Calculated properties

Compound	Space group	Method	Result
C24H22K2O12P4	P-1, no. 2	r²SCAN+rVV10	elastic constant (C45) 2.6 GPa; elastic constant (C46) -0.2 GPa; elastic constant (C56) -0.7 GPa
AgSbS2	Pnma, no. 62	DFT (r2SCAN)	elastic constant (C11) 52.2 GPa; elastic constant (C12) 19.3 GPa; elastic constant (C13) 25.7 GPa; elastic constant (C22) 75.5 GPa; elastic constant (C23) 31.1 GPa; elastic constant (C33) 64.4 GPa
Hf3Mn2Si3	Cmcm, no. 63	DFT (r2SCAN)	elastic constant (C44) 93.6 GPa; elastic constant (C55) 120 GPa; elastic constant (C66) 123 GPa
YbCuGa3	C2/m	DFT (r2SCAN)	elastic constant (C44) 38.5 GPa; elastic constant (C55) 37.6 GPa; elastic constant (C66) 42.4 GPa; elastic constant (C15) -5.2 GPa; elastic constant (C25) 12.9 GPa; elastic constant (C35) 4.0 GPa
CsVP2S7	C2	r²SCAN and HSE06	elastic constant (C11) 74.0 GPa; elastic constant (C12) 12.4 GPa; elastic constant (C13) 7.2 GPa; elastic constant (C22) 44.8 GPa; elastic constant (C23) 3.7 GPa; elastic constant (C33) 16.4 GPa
InSn5	P-1, no. 2	DFT (r2SCAN)	elastic constant (C44) 51.4 GPa; elastic constant (C55) 18.6 GPa; elastic constant (C66) 19.9 GPa; elastic constant (C14) 25.5 GPa; elastic constant (C15) 0.0 GPa; elastic constant (C16) 0.5 GPa
BaInGe2S6	C2/c, no. 15	r²SCAN+rVV10	elastic constant (C44) 16.5 GPa; elastic constant (C55) 21.3 GPa; elastic constant (C66) 13.5 GPa; elastic constant (C15) -1.5 GPa; elastic constant (C25) 0.0 GPa; elastic constant (C35) -1.4 GPa
BiAl(PO4)2	C2/m, no. 12	DFT (r2SCAN)	elastic constant (C11) 158 GPa; elastic constant (C12) 72.3 GPa; elastic constant (C13) 50.5 GPa; elastic constant (C22) 280 GPa; elastic constant (C23) 81.8 GPa; elastic constant (C33) 197 GPa
Mg5AgAu4	P4/mmm, no. 123	DFT (r2SCAN)	elastic constant (C11) 109 GPa; elastic constant (C12) 77.5 GPa; elastic constant (C13) 77.3 GPa; elastic constant (C33) 105 GPa; elastic constant (C44) 56.6 GPa; elastic constant (C66) 56.8 GPa
BaZn2Al2	I4/mmm	DFT (r2SCAN)	elastic constant (C11) 101 GPa; elastic constant (C12) 15.2 GPa; elastic constant (C13) 37.8 GPa; elastic constant (C33) 82.1 GPa; elastic constant (C44) 31.8 GPa; elastic constant (C66) 26.5 GPa
Rb2CdP2Se6	P2_1/c, no. 14	r²SCAN+rVV10	elastic constant (C44) 10.6 GPa; elastic constant (C55) 7.8 GPa; elastic constant (C66) 8.4 GPa; elastic constant (C15) -6.3 GPa; elastic constant (C25) 0.7 GPa; elastic constant (C35) 4.0 GPa
Co(C4H6N8)(N3)2	P-1, no. 2	r²SCAN+rVV10	elastic constant (C24) 22.4 GPa; elastic constant (C25) 3.0 GPa; elastic constant (C26) 3.1 GPa; elastic constant (C34) 23.5 GPa; elastic constant (C35) -0.9 GPa; elastic constant (C36) 1.6 GPa
Ti2O(PO4)2·2H2O	P-1, no. 2	DFT (r2SCAN)	elastic constant (C11) 124 GPa; elastic constant (C12) 36.1 GPa; elastic constant (C13) 33.1 GPa; elastic constant (C22) 60.1 GPa; elastic constant (C23) 54.8 GPa; elastic constant (C33) 141 GPa
MgCoP2O7	P-1, no. 2	r²SCAN+U	elastic constant (C44) 49.6 GPa; elastic constant (C55) 73.1 GPa; elastic constant (C66) 74.9 GPa; elastic constant (C14) 4.4 GPa; elastic constant (C15) 25.2 GPa; elastic constant (C16) -5.5 GPa
Ba2Ca2Sb2O	I4/mmm	r²SCAN+rVV10	elastic constant (C11) 87.3 GPa; elastic constant (C12) 34.8 GPa; elastic constant (C13) 21.4 GPa; elastic constant (C33) 80.0 GPa; elastic constant (C44) 21.3 GPa; elastic constant (C66) 55.2 GPa
C18H12CuIN6S2	P-1, no. 2	r²SCAN+rVV10	elastic constant (C24) -8.0 GPa; elastic constant (C25) -2.1 GPa; elastic constant (C26) 1.9 GPa; elastic constant (C34) -9.1 GPa; elastic constant (C35) -5.9 GPa; elastic constant (C36) 1.7 GPa